Calculated properties

When SrGeP<sub>2</sub>O<sub>8</sub> in C2/m is calculated with DFT (PBEsol), the min. optical phonon freq. at Γ (imag. as negative) is 39.29 cm-1, the mean high-frequency relative permittivity is 3.015 and the mean long-wavelength refractive index is 1.736.
When CaCoNp2N4 in Cmcm is calculated with r2SCAN meta-GGA, the Co local moment is -1.87 Bohr magnetons and the Np local moment is 2.33 Bohr magnetons.